DFT results

With rev-vdW-DF2, we obtain for AgCuCdSnSe2S2 in P1 (remark: doubtful: it includes the strain energy of another functional's geometry) a mixing enthalpy with respect to I-4 AgCuCdSnSe$_{4}$ and I-4 AgCuCdSnS$_{4}$ of 1.233 meV atom⁻¹.